First-principles data

CrZnP2O7 (P1, No. 1); SevenNet-l3i5 (machine-learned potential); volume of the unit cell: 130.4 Å³; number of atoms in the cell: 11
GaHgTeI (P3m1, No. 156); rVV10; conventional cell volume: 137.6 Å³; number of formula units Z: 1
CoCsS2 (Immm, No. 71); MACE-MPA-0 (machine-learned potential) (remark: doubtful: it relaxed to a cell whose proportions differ from the given one's by over 8%); unit cell volume (16 atoms): 450.0 Å³
C4HB3N3 (R-3m, No. 166); r2SCAN+rVV10; volume of the unit cell (hexagonal axes): 496.3 Å³; number of atoms in the cell: 66
AuK3Te (Cmcm, No. 63); r²SCAN; unit-cell volume: 797.8 Å³; number of formula units Z: 4
Au2Tm (I4/mmm, No. 139); revPBE; unit-cell volume: 125.9 Å³; number of atoms in the cell: 6; volume per atom: 20.99 Å³
Al2GaInO6 (Cm, No. 8); MACE-MPA-0 (machine-learned potential); unit-cell volume: 225.6 Å³; number of formula units Z: 2; volume per atom: 11.28 Å³
white tin (Sn); rVV10; cell volume (4 atoms): 118.3 Å³; volume per atom: 29.56 Å³
Ni5Al3 (Cmmm); r²SCAN; volume of the unit cell (16 atoms): 181.4 Å³; volume per atom: 11.34 Å³
2H-VS2; rev-vdW-DF2; unit-cell volume (Z = 2): 102.3 Å³
TaLu2Mg (Fm-3m, No. 225); MACE-MPA-0 (machine-learned potential); cell volume V: 385.6 Å³; number of formula units Z: 4
MgMn2Rh2P4 (P21/c); r2SCAN+rVV10; volume of the conventional unit cell (72 atoms): 977.0 Å³; volume per atom: 13.57 Å³